Calculated properties

| Crystal | Symmetry | Functional | Maximum distance from Au to its first-shell neighbors [Å] |
|---|---|---|---|
| Au3Cu5 | Cmmm | r²SCAN | 2.804 |